DFT results

## Pb4Ge2SeTe5 (P3m1)
DFT (PBEsol) results
remark: doubtful
hole effective mass (harmonic mean over directions): 0.241 m_0

## half-Heusler NbIrSn
DFT (r2SCAN) results
remark: doubtful
hole effective mass (harmonic mean over directions): 0.699 m_0

## monoclinic C4H7BrINTe2 (Cc), 9 GPa
r2SCAN+D4 results
hole effective mass (harmonic mean over directions): 1.375 m_0

## YCuMo2O8 (P-1)
DFT (r2SCAN) results
hole effective mass (harmonic mean over directions): 2.235 m_0
median of the energy distribution of optical transitions: 5.000 eV

## ScSb2InO6 (R3)
DFT (r2SCAN) results
remark: doubtful
hole effective mass (harmonic mean over directions): 2.171 m_0
Hill-averaged shear modulus GH: 31.18 GPa
modulus of elasticity (Hill average): 83.48 GPa
C11: 177.8 GPa
C12: 101.2 GPa
C13: 43.80 GPa

## trigonal Sr3S2Se (P-3m1)
TASK results
hole effective mass (harmonic mean over directions): 0.689 m_0

## orthorhombic CsTlTaSI5 (Imm2)
rMS-RPBEl results
remark: doubtful: it relaxed to a cell whose proportions differ from the given one's by over 8%
hole effective mass (harmonic mean over directions): 2.575 m_0

## trigonal W3S5Se (P3m1)
optPBE-vdW results
hole effective mass (harmonic mean over directions): 0.899 m_0

## tetragonal MgSc2SiN4 (I-42m), lattice parameters set to MgGa2SiN4 values
TASK results
hole effective mass (harmonic mean over directions): 2.507 m_0

## tetragonal BaSrCa2Se8 (P422)
DFT (r2SCAN) results
hole effective mass (harmonic mean over directions): 0.441 m_0

## triclinic Ca2TlInBr5Cl (P1)
DFT (PBEsol) results
remark: doubtful
hole effective mass (harmonic mean over directions): 2.831 m_0

## brannerite-type zinc metavanadate (C2/m), uniaxial strain ε = -1% along [001]
mBJ results
hole effective mass (harmonic mean over directions): 1.499 m_0

## rhombohedral LiIrSSe (R3m)
DFT (r2SCAN) results
hole effective mass (harmonic mean over directions): 1.047 m_0

## CsRbLi2GeO4 (P-1), on the lattice of CsRbLi2SiO4
DFT (PBEsol) results
remark: doubtful
hole effective mass (harmonic mean over directions): 3.637 m_0

## triclinic C4H4N2O3 (P-1), 3 GPa
rVV10 results
remark: doubtful
hole effective mass (harmonic mean over directions): 2.779 m_0

## NbRhGe (F-43m)
MVS results
hole effective mass (harmonic mean over directions): 0.433 m_0